First-principles data

compound & symmetry & method & result \\
\hline
MoMn$_7$Sb$_4$ & P4mm, no. 99 & DFT-r2SCAN & cell volume V (Z = 1) 223.0 Å³; volume per atom 18.58 Å³ \\
iridarsenite (iridium diarsenide) & - & rev-vdW-DF2 & unit-cell volume 214.1 Å³; number of formula units Z 4 \\